Computed values

Within DFT-r2SCAN, rhombohedral Ca-Pd compound Ca3Pd2 (No. 148) is found to have a unit cell volume (hexagonal axes) of 1163 Å³ and a number of formula units Z of 9.

CaBe2P2 (P-3m1) was studied in DFT-r2SCAN, where its conventional cell volume (5 atoms) equals 80.10 Å³ and its volume per atom equals 16.02 Å³.

Within DFT-r2SCAN, monoclinic zirconium titanium silicide (Zr3TiSi4) (No. 6) is found to have a unit cell volume of 135.9 Å³ and a number of formula units Z of 1.

Within DFT-HSE06, RbInTe2 (I4/mcm) is found to have a conventional cell volume of 604.2 Å³ and a number of atoms in the cell of 16.

AlB3N4 (Imm2) was studied in PBE+D3(BJ), where its cell volume equals 158.1 Å³ and its number of formula units Z equals 2.

Ti2NbSi2 (P4/mbm) was studied in DFT-PBEsol, where its cell volume V equals 150.3 Å³, its number of formula units Z equals 2 and its volume per atom equals 15.03 Å³.

monoclinic Li6Mn5O12Sb (No. 5) was studied in r2SCAN+U, where its cell volume V equals 501.1 Å³ and its number of atoms in the cell equals 48.

Within DFT-r2SCAN, PdCu4Zn2 (I4/mmm) is found to have a unit-cell volume of 174.4 Å³ and a number of formula units Z of 2.

rhombohedral BaIr2Ni2O12Rb3 (No. 160) was studied in DFT-r2SCAN, where its conventional cell volume (hexagonal axes, Z = 3) equals 822.6 Å³.

orthorhombic sodium lithium niobium oxide (Na4Li11Nb5O20) (No. 31) was studied in DFT-HSE06, where its cell volume equals 986.4 Å³, its number of formula units Z equals 2 and its volume per atom equals 12.33 Å³.

trigonal platinum cobalt silicide (PtCoSi) (No. 156) was studied in MACE-MPA-0 (machine-learned potential), where its cell volume V (Z = 2) equals 80.85 Å³.

Within DFT-PBEsol, rhombohedral Ba-Rh-Sn compound BaRh2Sn (No. 166) is found to have a cell volume V (hexagonal axes) of 295.0 Å³, a number of formula units Z of 3 and a volume per atom of 24.59 Å³.

Within DFT-r2SCAN, MnOs (P-6m2) is found to have a cell volume V (Z = 1) of 27.34 Å³ and a volume per atom of 13.67 Å³.

Within DFT-r2SCAN, Li4Co5O10 (C2/m) is found to have a volume of the conventional unit cell (Z = 2) of 320.0 Å³.

monoclinic Fe-Ir-Ni-Pd compound FeIr4Ni2Pd (No. 6) was studied in DFT-r2SCAN, where its conventional cell volume (Z = 1) equals 107.2 Å³.

HfSi (Cmmm) was studied in DFT (LDA), where its conventional cell volume (4 atoms) equals 66.31 Å³ and its volume per atom equals 16.58 Å³.